Calculated properties

Calculations on VMo3S7Se [Cm] (on the lattice of TaMo3S7Se) with optB88-vdW yield a calculated band gap of 0.00 eV. Calculations on LaIr4Ge6 [I-42m, No. 121] with r2SCAN yield a resistivity times mean free path along worst axis of 742 ×10⁻¹⁶ Ω m². With r2SCAN, we obtain for SrNi2P4 [Fddd, No. 70] a mean linear thermal expansion (100 K) of 5.3 ppm/K, a mean linear thermal expansion (200 K) of 9.3 ppm/K, a mean linear thermal expansion (300 K) of 10.9 ppm/K, a mean linear thermal expansion (400 K) of 11.6 ppm/K, a mean linear thermal expansion (500 K) of 11.9 ppm/K and a mean linear thermal expansion (700 K) of 12.3 ppm/K. With HSE06, we obtain for CdBe4Te5 [I-4, No. 82] a calculated least direct gap of 3.32 eV. Calculations on LiCdSbF6 [P312, No. 149] with HSE06 yield a calculated least direct gap of 4.89 eV, a calculated band gap with spin-orbit coupling of 4.49 eV and a calculated least direct gap with spin-orbit coupling of 4.70 eV. With r2SCAN with HSE06 band edges, we obtain for Lu vacancy in Lu2O2(O2) [C2/m] (in equilibrium with the phases into which the crystal would decompose) (remark: further charges may be stable) a formation energy with Fermi level in mid gap of 0.20 eV. Calculations on AsOFCl2 [P21/c, No. 14] with rev-vdW-DF2 yield a calculated band gap of 2.76 eV. With HISS, we obtain for ordered LiAl0.5In0.5Se2 [I-4, No. 82] an electron effective mass of 0.28 m_e. Calculations on La2Ti3O9 [C2/m, No. 12] with r2SCAN yield a shear modulus of 97 GPa and a Young's modulus of 250 GPa. With r2SCAN, we obtain for La2ScPt4Si3 [P-4m2, No. 115] a colour CIELAB (L*) of 70, a colour CIELAB (a*) of 2, a colour CIELAB (b*) of -1 and a colour CIELAB (C*) of 2. Calculations on the point defect Mg_Ga in Ga5P3Se3 [Pmm2, No. 25] (on the 2g position, fractional coordinates 0, 0.34, 0.01) with r2SCAN with HSE06 band edges (remark: further charges may be stable) yield an emission width at 300 K (electron capture at charge 0) of 0.33 eV. With r2SCAN + spin-orbit coupling, we obtain for SbP3O9 [Cc, No. 9] a valence spin splitting of 1 meV, a conduction spin splitting of 22 meV and a conduction spin splitting coefficient α of 0.13 eV Å. Calculations on Sr2PtAu [P4/mmm, No. 123] with TM yield a calculated band gap of 0.00 eV. With PBEsol+DMFT, we obtain for CoSb2 [I4/mcm] a largest lasting moment of a d shell in the paramagnet of 0.254 μB, a largest instantaneous moment of a d shell of 1.412 μB and a mass enhancement of the quasiparticles of 1.380. With r2SCAN+rVV10, we obtain for AuAl2TiS5 [Pm, No. 6] a magnetic moment of 0.00 μB/atom. Calculations on the (100) facet of Ac2MgTiS6 [P21/c, No. 14] with r2SCAN+rVV10 yield a surface energy of 0.81 J/m2.